Calculated properties

crystal  symmetry  functional  cell volume V [Å³]  number of atoms in the cell  volume per atom [Å³]
Cs2AgBi  Cmcm  r²SCAN+rVV10  680.6  16  42.54